| Compound | Space group | Theory | R(450 nm) [%] | R(550 nm) [%] | R(633 nm) [%] | R(650 nm) [%] |
|---|---|---|---|---|---|---|
| SrCo$_{2}$Sb$_{2}$ | I4/mmm | r²SCAN | 34 | 43 | 46 | 48 |
| Sc$_{6}$Ge$_{2}$SiSe$_{3}$ | C2/m | r²SCAN | 38 | 40 | 44 | 45 |